Simulation summary

1. trigonal FeTiSbO6 (P-31c, #163): HSE06 calculated minimum direct energy gap 3.40 eV, calculated energy gap including spin-orbit interaction 3.37 eV